When Ba4Ni3O9 [P312] is calculated with r²SCAN+U, the ρ is 6.24 g/cc and the energy relative to competing phases is 55 meV per atom.
When ScC2 [P6/mmm] is calculated with PBEsol, the bulk modulus B0 is 260 GPa.
We ran r²SCAN+rVV10 on RbCoBr3 [R-3c] and found that its net magnetization is 0.00 μB per atom.
When MnVO4 [C2/c] is calculated with r²SCAN+U, the V/N is 12.2 Å³/atom.